Simulation summary

Compound & Space group & Case & Functional & Remark & Result \\
\hline
HfZrO$_{4}$ & No. 7 & Mg$_{Hf}$–Vac$_{O}$ complex, ordered alloy phase & PBE0 & - & pairing energy (> 0 is attractive) for Mg$_{Hf}^{2-}$ + Vac$_{O}^{2+}$ → (Mg$_{Hf}$-Vac$_{O}$)$^{0}$ 1.48 eV; pairing energy (> 0 is attractive) for Mg$_{Hf}^{2-}$ + Vac$_{O}^{1+}$ → (Mg$_{Hf}$-Vac$_{O}$)$^{1-}$ 0.79 eV; pairing energy (> 0 is attractive) for Mg$_{Hf}^{2-}$ + Vac$_{O}^{0}$ → (Mg$_{Hf}$-Vac$_{O}$)$^{2-}$ 0.11 eV; pairing energy (> 0 is attractive) for Mg$_{Hf}^{2-}$ + Vac$_{O}^{2-}$ → (Mg$_{Hf}$-Vac$_{O}$)$^{4-}$ -0.47 eV \\
InGaZnO$_{4}$ & No. 10 & Al$_{Ga}$–Vac$_{In}$ complex, ordered alloy phase & PBE0 & Al_Ga–v_In can rearrange into a lower defect & pairing energy (> 0 is attractive) for Al$_{Ga}^{0}$ + Vac$_{In}^{3-}$ → (Al$_{Ga}$-Vac$_{In}$)$^{3-}$ -0.02 eV \\
h-BN & No. 194 & C$_{N}$–Vac$_{B}$ complex & PBE0 & C_N–v_B(+1) can rearrange into a lower defect; C_N–v_B can rearrange into a lower defect; v_B can rearrange into a lower defect & pairing energy (> 0 is attractive) for C$_{N}^{1+}$ + Vac$_{B}^{0}$ → (C$_{N}$-Vac$_{B}$)$^{1+}$ 5.31 eV \\
baddeleyite-type HfO$_{2}$ & - & Vac$_{Hf}$–Vac$_{O}$ complex & r2SCAN & the host may rearrange around v_Hf–v_O(0); the host may rearrange around v_Hf(-2) & pairing energy (> 0 is attractive) for Vac$_{Hf}^{2-}$ + Vac$_{O}^{2+}$ → (Vac$_{Hf}$-Vac$_{O}$)$^{0}$ 2.59 eV \\
beta-Ga2O3 & C2/m & N on O's site next to interstitial H & r2SCAN & N_O–H_i(+5) may not be converged & pairing energy (> 0 is attractive) for N$_{O}^{4+}$ + H$_{i}^{1+}$ → (N$_{O}$-H$_{i}$)$^{5+}$ -1.10 eV \\
cubic ZnTe & - & N$_{Te}$–N$_{Te}$ complex & r2SCAN & - & pairing energy (> 0 is attractive) for N$_{Te}^{1-}$ + N$_{Te}^{1-}$ → (N$_{Te}$-N$_{Te}$)$^{2-}$ -0.63 eV \\
low quartz (SiO$_{2}$) & - & N$_{O}$–Cu$_{i}$ complex & HSE06 & the host may rearrange around N_O–Cu_i(-2); the host may rearrange around Cu_i(-1) & pairing energy (> 0 is attractive) for E$_{F}$ at the CBM 0.40 eV \\
wurtzite ZnO & P63mc & vacancy of O next to a vacancy of Zn & HSE06 & - & pairing energy (> 0 is attractive) for E$_{F}$ at the VBM 1.01 eV; pairing energy (> 0 is attractive) for E$_{F}$ at midgap 2.71 eV; pairing energy (> 0 is attractive) for E$_{F}$ at the CBM 0.91 eV; pairing energy (> 0 is attractive) for neutral pair from neutral constituents 4.14 eV \\
tetragonal rutile SnO$_{2}$ & - & Ga$_{Sn}$–N$_{O}$ complex & PBE0 & Ga_Sn–N_O(+3) has rearranged away from the named sites; N_O(+4) may not be converged; the host may rearrange around N_O(+4) & pairing energy (> 0 is attractive) for Ga$_{Sn}^{1-}$ + N$_{O}^{4+}$ → (Ga$_{Sn}$-N$_{O}$)$^{3+}$ 3.90 eV \\
monoclinic ZrO2 & P21/c & C on O's site next to Mg on Zr's site & HSE06 & the host may rearrange around C_O(+4) & pairing energy (> 0 is attractive) for C$_{O}^{4+}$ + Mg$_{Zr}^{2-}$ → (C$_{O}$-Mg$_{Zr}$)$^{2+}$ 3.27 eV \\
2H-WSe$_{2}$ & No. 194 & Mo$_{W}$–H$_{i}$ complex & r2SCAN & - & pairing energy (> 0 is attractive) for Mo$_{W}^{0}$ + H$_{i}^{1+}$ → (Mo$_{W}$-H$_{i}$)$^{1+}$ 0.00 eV; pairing energy (> 0 is attractive) for Mo$_{W}^{0}$ + H$_{i}^{0}$ → (Mo$_{W}$-H$_{i}$)$^{0}$ 0.18 eV \\
diamond cubic Si & No. 227 & Ge$_{Si}$–Si$_{i}$ complex & HSE06 & - & pairing energy (> 0 is attractive) for E$_{F}$ at the VBM 0.02 eV; pairing energy (> 0 is attractive) for E$_{F}$ at midgap 0.02 eV; pairing energy (> 0 is attractive) for E$_{F}$ at the CBM 0.06 eV; pairing energy (> 0 is attractive) for neutral pair from neutral constituents 0.09 eV \\
4H-SiC & No. 186 & P$_{C}$–S$_{C}$ complex & HSE06 & - & pairing energy (> 0 is attractive) for P$_{C}^{1+}$ + S$_{C}^{2+}$ → (P$_{C}$-S$_{C}$)$^{3+}$ -0.92 eV; pairing energy (> 0 is attractive) for P$_{C}^{1+}$ + S$_{C}^{1+}$ → (P$_{C}$-S$_{C}$)$^{2+}$ -0.51 eV; pairing energy (> 0 is attractive) for P$_{C}^{1+}$ + S$_{C}^{0}$ → (P$_{C}$-S$_{C}$)$^{1+}$ -0.13 eV; pairing energy (> 0 is attractive) for P$_{C}^{1+}$ + S$_{C}^{0}$ + e⁻ → (P$_{C}$-S$_{C}$)$^{0}$ -0.05 eV \\
alpha-Al2O3 & R-3c & C on Al's site next to Ge on Al's site & HSE06 & C_Al–Ge_Al(-6) has rearranged away from the named sites; some electrons of C_Al–Ge_Al(-6) may be the host's own; C_Al–Ge_Al(-6) may not be converged; the host may rearrange around C_Al(-3); some electrons of Ge_Al(-3) may be the host's own & pairing energy (> 0 is attractive) for E$_{F}$ at the CBM 1.72 eV \\